Y2Al3Si2 (C2/m) by r²SCAN → Tc (μ* = 0.10) 0.00 K, Tc (μ* = 0.16) 0.00 K
Ta (Im3̄m, No. 229) by r²SCAN → Tc (μ* = 0.10) 10 K, Tc (μ* = 0.16) 7.2 K
Mg1 Pd2 Sc1 (P4/mmm, No. 123) by r²SCAN → Tc (μ* = 0.10) 0.00 K, Tc (μ* = 0.16) 0.00 K
Cu2 Li1 P2 Y1 (P3̄m1, No. 164) by r²SCAN → Tc (μ* = 0.10) 0.00 K, Tc (μ* = 0.16) 0.00 K
half-Heusler HfRuSb by r²SCAN → Tc (μ* = 0.10) 5.4 K, Tc (μ* = 0.16) 2.8 K
Hf1 N4 Ti3 (Cmmm, No. 65) by r²SCAN → Tc (μ* = 0.10) 16 K, Tc (μ* = 0.16) 9.4 K
Cu4 K1 S3 (P4/mmm, No. 123) by r²SCAN → Tc (μ* = 0.10) 0.00 K, Tc (μ* = 0.16) 0.00 K
Ge2 Ni3 (Pmma, No. 51) by r²SCAN → Tc (μ* = 0.10) 0.11 K, Tc (μ* = 0.16) 0.00 K
Ba1 Ni1 Zn2 (Cmcm, No. 63) by r²SCAN → Tc (μ* = 0.10) 1.0 K, Tc (μ* = 0.16) 0.24 K
Zr5SiSb3 (P63/mcm) by r²SCAN → Tc (μ* = 0.10) 0.30 K, Tc (μ* = 0.16) 0.00 K
Ag1 Ba1 Pd1 Sr1 (Amm2, No. 38) by r²SCAN → Tc (μ* = 0.10) 0.00 K, Tc (μ* = 0.16) 0.00 K
Li1 Nb2 O5 (Cmcm, No. 63) by r²SCAN → Tc (μ* = 0.10) 0.00 K, Tc (μ* = 0.16) 0.00 K
Ca3AuIn3Ge2 (P-62m) by PBEsol+SOC → Tc (μ* = 0.10) 0.00 K, Tc (μ* = 0.16) 0.00 K